Formula, Symmetry, Theory, Remark, Result
NaK5P2, P3m1, PET-OMat-S (machine-learned potential), -, volume of the conventional unit cell 276.9 Å³; number of formula units Z 1
Ca2SnH2, No. 139, r²SCAN, -, volume of the conventional unit cell 190.3 Å³; number of atoms in the cell 10
Sr3ZrHf2O9, No. 123, r²SCAN, -, volume of the conventional unit cell 209.9 Å³; number of formula units Z 1
V2AuGe, No. 1, r²SCAN, -, volume of the conventional unit cell 1092 Å³; number of formula units Z 18; volume per atom 15.17 Å³
Co2Ni2GePb, P4mm, MACE-MPA-0 (machine-learned potential), -, volume of the conventional unit cell 85.15 Å³; number of formula units Z 1
Sc2AlSe, R3m, GGA-PBEsol, -, volume of the conventional unit cell (hexagonal axes) 248.8 Å³; number of atoms in the cell 12; volume per atom 20.73 Å³
Sr(AsF6)2, No. 221, r²SCAN, -, volume of the conventional unit cell 954.0 Å³; number of atoms in the cell 60; volume per atom 15.90 Å³
Cs-I, -, GGA-PBEsol, -, volume of the conventional unit cell (2 atoms) 216.1 Å³
VAgAl2, No. 123, GGA-PBEsol, -, volume of the conventional unit cell (4 atoms) 59.74 Å³
MgNa2SiSe4, No. 121, r²SCAN, -, volume of the conventional unit cell (Z = 2) 436.5 Å³
Tl2SrS2, No. 166, optB86b-vdW, -, volume of the conventional unit cell (hexagonal axes) 439.1 Å³; number of atoms in the cell 15
Ti2VC2Si, P3m1, GGA-PBEsol, -, volume of the conventional unit cell 134.6 Å³; number of atoms in the cell 12
Ti2Ge3C5, No. 156, PET-MAD-S 1.6 (machine-learned potential), -, volume of the conventional unit cell (10 atoms) 124.2 Å³
Rb2AsP2, No. 69, r2SCAN+rVV10, -, volume of the conventional unit cell 1292 Å³; number of atoms in the cell 40
Ti6TaPd9, No. 129, r²SCAN, -, volume of the conventional unit cell 498.9 Å³; number of formula units Z 2; volume per atom 15.59 Å³
Si3CSn2, No. 156, GGA-PBEsol, -, volume of the conventional unit cell (6 atoms) 125.5 Å³; volume per atom 20.91 Å³
Gd3RuO7, No. 63, r2SCAN+rVV10, -, volume of the conventional unit cell 567.6 Å³; number of atoms in the cell 44
TlInGeF6, No. 156, r²SCAN, -, volume of the conventional unit cell (Z = 1) 144.5 Å³
FeOF, No. 59, r2SCAN+U+rVV10, -, volume of the conventional unit cell (6 atoms) 65.94 Å³; volume per atom 10.99 Å³
Ti3SnO7, No. 11, HSE, -, volume of the conventional unit cell 262.5 Å³; number of formula units Z 2
InGaAlN2P, C2, GGA-PBEsol, doubtful: it relaxed to a cell whose proportions differ from the given one's by over 8%, volume of the conventional unit cell (24 atoms) 362.6 Å³
WPtAl, No. 129, r²SCAN, -, volume of the conventional unit cell 91.36 Å³; number of atoms in the cell 6
PtCu3, Pm-3m, GGA-PBE, -, volume of the conventional unit cell (Z = 1) 52.11 Å³
MgAl3O, No. 123, r²SCAN, -, volume of the conventional unit cell (10 atoms) 144.0 Å³; volume per atom 14.40 Å³